Simulation summary

hexagonal Ta₄Nb₃ in P6/mmm (-3.6% biaxial strain in the (0001) plane) was studied in MACE-MPA-0 (machine-learned potential), where its lowest Γ-point phonon frequency excluding acoustic modes (imaginary reported as negative) equals 94.67 cm⁻¹.

Within r²SCAN, orthorhombic Al₄P₃Sb in Amm2 (-2.4% uniaxial strain along [100]) is found to have a lowest Γ-point phonon frequency excluding acoustic modes (imaginary reported as negative) of 65.44 cm⁻¹, a lattice thermal conductivity (κxx + κyy + κzz)/3 at 300 K of 38.06 W m⁻¹ K⁻¹ and a direction-averaged lattice contribution to the thermal conductivity at 300 K with every element isotopically pure of 38.67 W m⁻¹ K⁻¹.

Within HSE06, Ru5Ni in P-6m2 is found to have a lowest Γ-point phonon frequency excluding acoustic modes (imaginary reported as negative) of 83.56 cm⁻¹.

Within PBEsol, monoclinic La₂Sn₂S₃OCl₂ in Pm (on the lattice of La2Pb2S3OCl2) is found to have a lowest Γ-point phonon frequency excluding acoustic modes (imaginary reported as negative) of 32.35 cm⁻¹, a mean electronic dielectric constant ε∞ of 5.186 and a long-wavelength index of refraction (isotropic average) of 2.277.

hexagonal TiAg₃ in P6₃/mmc (+2% biaxial strain in the (0001) plane, other dimensions held) was studied in MACE-MPA-0 (machine-learned potential), where its lowest Γ-point phonon frequency excluding acoustic modes (imaginary reported as negative) equals 49.52 cm⁻¹.

Within PBEsol, hexagonal HfMoSi in P6̄2m is found to have a lowest Γ-point phonon frequency excluding acoustic modes (imaginary reported as negative) of 76.91 cm⁻¹.

Within PET-MAD-S 1.6+D3(BJ) (machine-learned potential), Zr3S2Se4 in P-3m1 is found to have a lowest Γ-point phonon frequency excluding acoustic modes (imaginary reported as negative) of 21.30 cm⁻¹.

Within PET-OMAD-S (machine-learned potential), GaAl2B2Sb5 in Imm2 is found to have a lowest Γ-point phonon frequency excluding acoustic modes (imaginary reported as negative) of 46.07 cm⁻¹, a lattice thermal conductivity (κxx + κyy + κzz)/3 at 300 K of 16.19 W m⁻¹ K⁻¹ and a direction-averaged lattice contribution to the thermal conductivity at 300 K with every element isotopically pure of 16.84 W m⁻¹ K⁻¹.

delta-TaNO was studied in r²SCAN, where its lowest Γ-point phonon frequency excluding acoustic modes (imaginary reported as negative) equals 99.46 cm⁻¹, its lattice thermal conductivity (κxx + κyy + κzz)/3 at 300 K equals 13.39 W m⁻¹ K⁻¹, its κL perpendicular to c at 300 K equals 16.63 W m⁻¹ K⁻¹ and its direction-averaged lattice contribution to the thermal conductivity at 300 K with every element isotopically pure equals 13.40 W m⁻¹ K⁻¹.

rhombohedral ThNF (thorium nitride fluoride) in R3̄m (+2.25% biaxial strain in the (0001) plane) was studied in optPBE-vdW, where its lowest Γ-point phonon frequency excluding acoustic modes (imaginary reported as negative) equals 93.22 cm⁻¹.

Within PBEsol, trigonal ZnSnSe in P3m1 is found to have a lowest Γ-point phonon frequency excluding acoustic modes (imaginary reported as negative) of 58.36 cm⁻¹.

Within PBEsol, tetragonal Li₃CuCl₄ in I4̄2m is found to have a lowest Γ-point phonon frequency excluding acoustic modes (imaginary reported as negative) of 71.67 cm⁻¹, a mean electronic dielectric constant ε∞ of 2.981, a long-wavelength index of refraction (isotropic average) of 1.726 and a refractive index difference ne − no of -0.003.

orthorhombic Hg₂SeTe in Pmn2₁ was studied in PBEsol, where its lowest Γ-point phonon frequency excluding acoustic modes (imaginary reported as negative) equals 16.70 cm⁻¹, its lattice thermal conductivity (κxx + κyy + κzz)/3 at 300 K equals 1.079 W m⁻¹ K⁻¹ and its direction-averaged lattice contribution to the thermal conductivity at 300 K with every element isotopically pure equals 1.080 W m⁻¹ K⁻¹.

Within PBEsol, MgSn2PbTe4 in P2/m is found to have a lowest Γ-point phonon frequency excluding acoustic modes (imaginary reported as negative) of 30.63 cm⁻¹.

Within r²SCAN, cubic LaYInAl in F4̄3m (on the lattice of LaYInZn) is found to have a lowest Γ-point phonon frequency excluding acoustic modes (imaginary reported as negative) of 125.5 cm⁻¹.

Within PBEsol, hexagonal Al₄Pt₂GaGe in P6̄m2 is found to have a lowest Γ-point phonon frequency excluding acoustic modes (imaginary reported as negative) of -86.85 cm⁻¹.

orthorhombic Zn₂PN₃ in Cmc2₁ (-2% uniaxial strain along [100]) was studied in r²SCAN, where its lowest Γ-point phonon frequency excluding acoustic modes (imaginary reported as negative) equals 130.7 cm⁻¹, its mean electronic dielectric constant ε∞ equals 5.021 and its long-wavelength index of refraction (isotropic average) equals 2.241.

tetragonal Ba₂Cu in I4/mmm (on the lattice of Ba2Ag) was studied in PBEsol, where its lowest Γ-point phonon frequency excluding acoustic modes (imaginary reported as negative) equals 46.91 cm⁻¹.

Cd2YBiO6 in R3 was studied in PBEsol, where its lowest Γ-point phonon frequency excluding acoustic modes (imaginary reported as negative) equals 89.40 cm⁻¹.

orthorhombic MnAlF₅ in Immm (+2.4% biaxial strain in the (100) plane, other dimensions held) was studied in CHGNet 0.3.0 (machine-learned potential), where its lowest Γ-point phonon frequency excluding acoustic modes (imaginary reported as negative) equals 63.07 cm⁻¹.

Within r²SCAN, monoclinic CdZn₄Se₄Te in Cm (on the lattice of MgZn4Se4Te) is found to have a lowest Γ-point phonon frequency excluding acoustic modes (imaginary reported as negative) of 45.16 cm⁻¹, a mean electronic dielectric constant ε∞ of 6.761 and a long-wavelength index of refraction (isotropic average) of 2.600.

In3AlBi4 in R3m was studied in PET-OMAD-S (machine-learned potential), where its lowest Γ-point phonon frequency excluding acoustic modes (imaginary reported as negative) equals 22.36 cm⁻¹.

Within r²SCAN, tetragonal NaCuC₂ in P4/mmm is found to have a lowest Γ-point phonon frequency excluding acoustic modes (imaginary reported as negative) of 98.68 cm⁻¹.

trigonal Mg₂SeTe in P3m1 (at 1.5 GPa) was studied in PET-OMAD-S (machine-learned potential), where its lowest Γ-point phonon frequency excluding acoustic modes (imaginary reported as negative) equals 35.84 cm⁻¹, its lattice thermal conductivity (κxx + κyy + κzz)/3 at 300 K equals 5.235 W m⁻¹ K⁻¹, its κL perpendicular to c at 300 K equals 5.435 W m⁻¹ K⁻¹, its κL along the c axis at 300 K equals 4.836 W m⁻¹ K⁻¹ and its direction-averaged lattice contribution to the thermal conductivity at 300 K with every element isotopically pure equals 5.382 W m⁻¹ K⁻¹.

Within r²SCAN, AuSnBi in F-43m is found to have a lowest Γ-point phonon frequency excluding acoustic modes (imaginary reported as negative) of 75.13 cm⁻¹.

rhombohedral NbNi₃Si₄ in R3 was studied in MACE-MPA-0 (machine-learned potential), where its lowest Γ-point phonon frequency excluding acoustic modes (imaginary reported as negative) equals 114.2 cm⁻¹.

La2Au3Ga in Pmm2 was studied in r²SCAN, where its lowest Γ-point phonon frequency excluding acoustic modes (imaginary reported as negative) equals 53.36 cm⁻¹.

Within PBEsol, tetragonal In₄AlAs₅ in I4̄ is found to have a lowest Γ-point phonon frequency excluding acoustic modes (imaginary reported as negative) of 59.48 cm⁻¹.

ZrTiSnS6 in P3m1 was studied in rVV10 (remark: doubtful: two programs disagree under rVV10), where its lowest Γ-point phonon frequency excluding acoustic modes (imaginary reported as negative) equals -51.14 cm⁻¹.

Within SevenNet-l3i5 (machine-learned potential), cubic PdZn₃N in Pm3̄m is found to have a lowest Γ-point phonon frequency excluding acoustic modes (imaginary reported as negative) of 60.28 cm⁻¹.

HgZn3SeTe3 in P3m1 was studied in r²SCAN, where its lowest Γ-point phonon frequency excluding acoustic modes (imaginary reported as negative) equals 22.36 cm⁻¹.

Experiment gives unstrained AlN (P63mc) a refractive index of 2.15 (at 413.3 nm). Experiment gives unstrained AlN (zinc blende, F-43m) an electronic permittivity of 4.2. zinc-blende aluminum nitride (-2% uniaxial strain along [110]) was studied in r²SCAN, where its lowest Γ-point phonon frequency excluding acoustic modes (imaginary reported as negative) equals 663.8 cm⁻¹, its mean electronic dielectric constant ε∞ equals 4.243 and its long-wavelength index of refraction (isotropic average) equals 2.060.